Calculated properties

Task: estimate the r²SCAN+rVV10 result for P2O5 (Pnma).
Answer: mass per unit volume 2.71 g/cm³, ΔE vs. competing phases 36 meV per atom and atomization energy per atom 5.18 eV/atom
When P4O10 (H-form, R3c) is measured, the density is 2.3 g/cm³. When P4O10 (amorphous) is measured, the cohesive energy is 1626.8 kcal/mol (atomization enthalpy at 298 K, thermochemical enthalpies).

Task: estimate the r²SCAN+rVV10 result for amorphous La2Hf2O7 (remark: a learned potential made the glass).
Answer: dens. 7.74 g/cm³

Task: estimate the r2SCAN result for AlCd (P6_3/mmc).
Answer: mass per unit volume 6.02 g/cm³, ΔE vs. competing phases 69 meV per atom, atomization energy per atom 2.26 eV/atom and density of states at the Fermi energy 0.28 per eV per atom

Task: estimate the PBEsol result for DyAu3Ga2 (P6/mmm).
Answer: mass per unit volume 12.89 g/cm³, mean nearest-neighbour distance 2.741 angstrom, lattice parameter a 5.673 angstrom, lattice constant c 4.127 angstrom and mean distance between the gold site and the 8 closest atoms 2.735 angstrom

Task: estimate the r2SCAN result for ThCeN2 (R-3m).
Answer: mass per unit volume 9.73 g/cm³, ΔE vs. competing phases 0 meV per atom, atomization energy per atom 6.61 eV/atom and density of states at the Fermi energy 0.54 per eV per atom

Task: estimate the r²SCAN+rVV10 result for Ag3Rb11O5 (R3m).
Answer: mass per unit volume 4.52 g/cm³, atomization energy per atom 2.55 eV/atom and density of states at the Fermi energy 0.119 per eV per atom

Task: estimate the r2SCAN result for ReHf (Pm-3m).
Answer: mass per unit volume 17.45 g/cm³, ΔE vs. competing phases 20 meV per atom, atomization energy per atom 7.29 eV/atom and density of states at the Fermi energy 0.66 per eV per atom

Task: estimate the r2SCAN result for ZnCu2SiTeSe3 (Cm).
Answer: mass per unit volume 5.42 g/cm³, ΔE vs. competing phases 30 meV per atom and atomization energy per atom 3.38 eV/atom

Q: What does r2SCAN give for InCu3BaS4 (Ama2)?
A: The mass per unit volume is 4.99 g/cm³.

Q: What does HSE06 give for CsK2MnS4 (I-42m)?
A: The mass per unit volume is 2.462 g/cm³, the mean nearest-neighbour distance is 2.552 angstrom, the lattice parameter a is 7.782 angstrom, the lattice constant c is 8.782 angstrom and the mean first-shell distance at the S site is 2.115 angstrom.

Q: What does r2SCAN give for La2FeIrSi4 (Amm2)?
A: The mass per unit volume is 7.09 g/cm³.

Q: What does LDA give for Hf5ScMg6N12 (P2/m)?
A: The mass per unit volume is 8.04 g/cm³, the ΔE vs. competing phases is 35 meV per atom and the density of states at the Fermi energy is 0.19 per eV per atom.

Q: What does r2SCAN give for AlKF4 (P4/mbm)?
A: The mass per unit volume is 3.03 g/cm³.

Q: What does r²SCAN+rVV10 give for a-HfO2-La2O3-Al2O3 (26.3 mol% La2O3 and 5.3 mol% Al2O3, balance HfO2) (remark: a learned potential made the glass)?
A: The mass density ρm is 7.506 g/cm³, the tensile modulus is 112.181 GPa, the mean coordination of the cations is 6.314, the average bond length d_avg is 2.249 angstrom and the ΔE_form is -3.725 eV/atom.

Task: estimate the rVV10 result for FeCl2 (P2_1) (remark: not the ground state).
Answer: mass per unit volume 3.307 g/cm³, mean nearest-neighbour distance 2.466 angstrom, lattice parameter a 3.524 angstrom, unit-cell parameter b 11.50 angstrom, lattice constant c 6.280 angstrom and lattice angle β of the conventional cell 90.01 deg
In the lab, FeCl2 (lawrencite, R-3m) shows a density of 3.16 g/cm³ (specific gravity).

Task: estimate the r2SCAN result for ZnPb3S3Se (P3m1).
Answer: mass per unit volume 5.798 g/cm³, mean nearest-neighbour distance 2.623 angstrom, lattice parameter a 3.974 angstrom, lattice constant c 18.06 angstrom and mean distance between the lead site and the 4 closest atoms 2.934 angstrom

Task: estimate the r²SCAN+rVV10 result for CdGe2Cl6 (C2/m).
Answer: mass per unit volume 3.463 g/cm³, mean nearest-neighbour distance 2.507 angstrom, lattice parameter a 16.03 angstrom, unit-cell parameter b 3.854 angstrom, lattice constant c 7.300 angstrom and lattice angle β of the conventional cell 90.24 deg

Q: What does r2SCAN give for ordered Ta0.5Nb0.5C (P6_3/mmc)?
A: The mass per unit volume is 11.07 g/cm³, the ΔE vs. competing phases is 13 meV per atom, the atomization energy per atom is 8.08 eV/atom and the density of states at the Fermi energy is 0.22 per eV per atom.

Q: What does PBEsol give for ordered ZrSiTe0.5Se0.25S0.25 (Aem2)?
A: The mass per unit volume is 6.047 g/cm³, the mean nearest-neighbour distance is 2.676 angstrom, the lattice parameter a is 7.223 angstrom, the unit-cell parameter b is 7.207 angstrom and the lattice constant c is 17.80 angstrom.

Q: What does r²SCAN+rVV10 give for HgS (Fddd)?
A: The mass per unit volume is 5.71 g/cm³.
In the lab, HgS (alpha, P3121) shows a density of 8.1 g/cm³ (298 K).

Q: What does r²SCAN+rVV10 give for amorphous Al46Hf28Si20La6 oxide (remark: a learned potential made the glass)?
A: The mass density ρm is 5.147 g/cm³, the tensile modulus is 120.100 GPa, the mean coordination of the cations is 5.107, the average bond length d_avg is 1.952 angstrom and the ΔE_form is -3.331 eV/atom.

Q: What does r2SCAN give for Ta4FeAs (P4/mcc)?
A: The mass per unit volume is 14.5 g/cm³.

Q: What does r2SCAN give for SnZnCu (F-43m)?
A: The mass per unit volume is 7.61 g/cm³, the ΔE vs. competing phases is 69 meV per atom, the atomization energy per atom is 2.88 eV/atom and the density of states at the Fermi energy is 0.30 per eV per atom.

Task: estimate the r²SCAN+rVV10 result for C14H11EuN2O11 (P-1).
Answer: mass per unit volume 2.34 g/cm³